Calculations on Fe₄Ge₂Ni (No. 166) with r2SCAN yield a logarithmic derivative of the magnetic moment with respect to volume of 0.53 and a bulk modulus B of 151 GPa.
With PBEsol, we obtain for Cu5Sn (R32) a ρλ figure of merit for c-axis transport of 11.51 10⁻¹⁶ Ω m².